Computed values

r2SCAN predicts that Hf (P63/mmc) (remark: metallic, and in good metals electrons carry most of the heat) has a Wiedemann–Franz estimate of κe at T = 300 K of 14 W/(m·K), a Pugh's ratio B/G of 1.99, a longitudinal sound velocity of 3.74 km/s, a vt of 2.05 km/s, a mean acoustic wave velocity of 2.29 km/s, a Debye temp. of 241 K and a glass limit of κ_lat of 0.55 W/(m·K). When Hf (hcp, P63/mmc) is measured, the longitudinal speed of sound is 3671 m/s (293 K) and the transverse speed of sound is 2000 m/s. When Hf (phase not stated) is measured, the Debye temperature is 252 K (low-temperature limit, approximate).

r2SCAN predicts that Pd20Te7 (R-3) (remark: metallic, and in good metals electrons carry most of the heat) has a κe at 300 K (Wiedemann–Franz, PBEsol) of 7.5 W/(m·K), a Pugh's ratio B/G of 5.37, a longitudinal sound velocity of 3.79 km/s, a vt of 1.46 km/s, a mean acoustic wave velocity of 1.66 km/s, a Debye temp. of 191 K and a glass limit of κ_lat of 0.56 W/(m·K).

r2SCAN predicts that Hf2Zr2O (P4/mmm) (remark: metallic, and in good metals electrons carry most of the heat) has a κe at 300 K (Wiedemann–Franz, PBEsol) of 40 W/(m·K), a Pugh's ratio B/G of 1.77, a longitudinal sound velocity of 4.92 km/s, a vt of 2.79 km/s, a mean acoustic wave velocity of 3.10 km/s, a Debye temp. of 349 K and a glass limit of κ_lat of 0.84 W/(m·K).

r2SCAN gives Zr3Ni4Ge4 (Immm) (remark: metallic, and in good metals electrons carry most of the heat) a Wiedemann–Franz estimate of κe at T = 300 K of 16 W/(m·K), a Pugh's ratio B/G of 1.73, a longitudinal sound velocity of 6.05 km/s, a vt of 3.46 km/s, a mean acoustic wave velocity of 3.84 km/s, a Debye temp. of 464 K and a glass limit of κ_lat of 1.2 W/(m·K).

r2SCAN predicts that TaNi2 (I4/mmm) (remark: metallic, and in good metals electrons carry most of the heat) has a Wiedemann–Franz estimate of κe at T = 300 K of 40 W/(m·K), a Pugh's ratio B/G of 2.72, a longitudinal sound velocity of 5.23 km/s, a vt of 2.60 km/s, a mean acoustic wave velocity of 2.92 km/s, a Debye temp. of 370 K and a glass limit of κ_lat of 1.1 W/(m·K).

r2SCAN gives β-MoB₂ (R3̄m, rhombohedral) (remark: metallic, and in good metals electrons carry most of the heat) a Wiedemann–Franz estimate of κe at T = 300 K of 74 W/(m·K), a Pugh's ratio B/G of 1.32, a longitudinal sound velocity of 9.38 km/s, a vt of 5.76 km/s, a mean acoustic wave velocity of 6.35 km/s, a Debye temp. of 906 K and a glass limit of κ_lat of 2.7 W/(m·K). When MoB2 (phase not stated) is measured, the Debye temperature is 534 K (calorimetric, low-temperature heat capacity).

r2SCAN gives ordered Hf₀.₅Zr₀.₅Mo₂ (F4̄3m, cubic) (remark: metallic, and in good metals electrons carry most of the heat) a Wiedemann–Franz estimate of κe at T = 300 K of 58 W/(m·K), a Pugh's ratio B/G of 3.04, a longitudinal sound velocity of 5.38 km/s, a vt of 2.57 km/s, a mean acoustic wave velocity of 2.89 km/s, a Debye temp. of 328 K and a glass limit of κ_lat of 0.85 W/(m·K).

r2SCAN predicts that AlCu₂Ca (R3̄m, rhombohedral) (remark: metallic, and in good metals electrons carry most of the heat) has a Wiedemann–Franz estimate of κe at T = 300 K of 110 W/(m·K), a Pugh's ratio B/G of 1.80, a longitudinal sound velocity of 5.10 km/s, a vt of 2.88 km/s, a mean acoustic wave velocity of 3.20 km/s, a Debye temp. of 356 K and a glass limit of κ_lat of 0.84 W/(m·K).

r2SCAN predicts that Sc₆Se₅ (C2/m, monoclinic) (remark: metallic, and in good metals electrons carry most of the heat) has a Wiedemann–Franz estimate of κe at T = 300 K of 6.3 W/(m·K), a Pugh's ratio B/G of 2.05, a longitudinal sound velocity of 5.22 km/s, a vt of 2.84 km/s, a mean acoustic wave velocity of 3.16 km/s, a Debye temp. of 340 K and a glass limit of κ_lat of 0.79 W/(m·K).

r2SCAN gives Sn₄Ni₃ (C2/m, monoclinic) (at 300 K) (remark: metallic, and in good metals electrons carry most of the heat; the lattice part leaves out scattering by electrons, so may be too high) a Wiedemann–Franz estimate of κe at T = 300 K of 56 W/(m·K), an a-axis phonon thermal conductivity κph of 3.7 W/(m·K), a κL along b of 4.2 W/(m·K) and a c-axis lattice thermal conductivity of 4.1 W/(m·K). Measurements on Sn4Ni3 (C2/m) find a thermal conductivity of 20 W/(m K) (296 K) and a thermal conductivity of 19.6 W/(m K) (293 K).

r2SCAN gives AlNb₄C₂As (P6̄m2, hexagonal) (remark: metallic, and in good metals electrons carry most of the heat) a Wiedemann–Franz estimate of κe at T = 300 K of 27 W/(m·K), a Pugh's ratio B/G of 1.59, a longitudinal sound velocity of 7.04 km/s, a vt of 4.11 km/s, a mean acoustic wave velocity of 4.56 km/s, a Debye temp. of 557 K and a glass limit of κ_lat of 1.4 W/(m·K).

r2SCAN gives Al₂Ni₆Ho₃ (Im3̄m, cubic) (remark: metallic, and in good metals electrons carry most of the heat) a Wiedemann–Franz estimate of κe at T = 300 K of 12 W/(m·K), a Pugh's ratio B/G of 1.92, a longitudinal sound velocity of 4.68 km/s, a vt of 2.59 km/s, a mean acoustic wave velocity of 2.89 km/s, a Debye temp. of 344 K and a glass limit of κ_lat of 0.88 W/(m·K).

r2SCAN gives Zr3Ti3CoSe2 (P-62m) (remark: metallic, and in good metals electrons carry most of the heat) a Wiedemann–Franz estimate of κe at T = 300 K of 11 W/(m·K), a Pugh's ratio B/G of 1.76, a longitudinal sound velocity of 6.02 km/s, a vt of 3.43 km/s, a mean acoustic wave velocity of 3.81 km/s, a Debye temp. of 439 K and a glass limit of κ_lat of 1.1 W/(m·K).

r2SCAN gives AlLaGe₂ (P3̄m1, trigonal) (remark: metallic, and in good metals electrons carry most of the heat) a Wiedemann–Franz estimate of κe at T = 300 K of 7.2 W/(m·K), a Pugh's ratio B/G of 2.51, a longitudinal sound velocity of 4.41 km/s, a vt of 2.25 km/s, a mean acoustic wave velocity of 2.52 km/s, a Debye temp. of 264 K and a glass limit of κ_lat of 0.61 W/(m·K).

r2SCAN predicts that Zn₃Pt₂La (P6/mmm, hexagonal) (remark: metallic, and in good metals electrons carry most of the heat) has a Wiedemann–Franz estimate of κe at T = 300 K of 57 W/(m·K), a Pugh's ratio B/G of 2.71, a longitudinal sound velocity of 4.07 km/s, a vt of 2.03 km/s, a mean acoustic wave velocity of 2.27 km/s, a Debye temp. of 258 K and a glass limit of κ_lat of 0.66 W/(m·K).

r2SCAN gives Al₂CoHf (Cmcm, orthorhombic) (remark: metallic, and in good metals electrons carry most of the heat) a Wiedemann–Franz estimate of κe at T = 300 K of 27 W/(m·K), a Pugh's ratio B/G of 1.78, a longitudinal sound velocity of 5.72 km/s, a vt of 3.24 km/s, a mean acoustic wave velocity of 3.60 km/s, a Debye temp. of 433 K and a glass limit of κ_lat of 1.1 W/(m·K).

r2SCAN predicts that Cu₂CaGe₂ (I4/mmm, tetragonal) (remark: metallic, and in good metals electrons carry most of the heat) has a Wiedemann–Franz estimate of κe at T = 300 K of 74 W/(m·K), a Pugh's ratio B/G of 1.93, a longitudinal sound velocity of 4.97 km/s, a vt of 2.75 km/s, a mean acoustic wave velocity of 3.07 km/s, a Debye temp. of 354 K and a glass limit of κ_lat of 0.87 W/(m·K).

r2SCAN gives NiNbTa (Fmmm, orthorhombic) (remark: metallic, and in good metals electrons carry most of the heat) a Wiedemann–Franz estimate of κe at T = 300 K of 14 W/(m·K), a Pugh's ratio B/G of 2.70, a longitudinal sound velocity of 5.24 km/s, a vt of 2.61 km/s, a mean acoustic wave velocity of 2.93 km/s, a Debye temp. of 349 K and a glass limit of κ_lat of 0.93 W/(m·K).

r2SCAN predicts that HfNbC2 (R-3m) (remark: metallic, and in good metals electrons carry most of the heat) has a Wiedemann–Franz estimate of κe at T = 300 K of 34 W/(m·K), a Pugh's ratio B/G of 1.35, a longitudinal sound velocity of 7.33 km/s, a vt of 4.48 km/s, a mean acoustic wave velocity of 4.94 km/s, a Debye temp. of 646 K and a glass limit of κ_lat of 1.7 W/(m·K).

r2SCAN predicts that CuPd₃Sr₂Ge₄ (P4̄m2, tetragonal) (remark: metallic, and in good metals electrons carry most of the heat) has a Wiedemann–Franz estimate of κe at T = 300 K of 21 W/(m·K), a Pugh's ratio B/G of 2.91, a longitudinal sound velocity of 4.27 km/s, a vt of 2.07 km/s, a mean acoustic wave velocity of 2.33 km/s, a Debye temp. of 258 K and a glass limit of κ_lat of 0.65 W/(m·K).

r2SCAN gives HfNbCu (P4/nmm) (remark: metallic, and in good metals electrons carry most of the heat) a Wiedemann–Franz estimate of κe at T = 300 K of 28 W/(m·K), a Pugh's ratio B/G of 2.53, a longitudinal sound velocity of 4.53 km/s, a vt of 2.30 km/s, a mean acoustic wave velocity of 2.58 km/s, a Debye temp. of 298 K and a glass limit of κ_lat of 0.76 W/(m·K).

r2SCAN gives ZnRhY (Cmcm, orthorhombic) (remark: metallic, and in good metals electrons carry most of the heat) a Wiedemann–Franz estimate of κe at T = 300 K of 29 W/(m·K), a Pugh's ratio B/G of 2.72, a longitudinal sound velocity of 4.66 km/s, a vt of 2.31 km/s, a mean acoustic wave velocity of 2.60 km/s, a Debye temp. of 291 K and a glass limit of κ_lat of 0.73 W/(m·K).

r2SCAN gives AuPtCa₂ (Amm2, orthorhombic) (remark: metallic, and in good metals electrons carry most of the heat) a Wiedemann–Franz estimate of κe at T = 300 K of 89 W/(m·K), a Pugh's ratio B/G of 2.27, a longitudinal sound velocity of 3.45 km/s, a vt of 1.82 km/s, a mean acoustic wave velocity of 2.03 km/s, a Debye temp. of 210 K and a glass limit of κ_lat of 0.48 W/(m·K).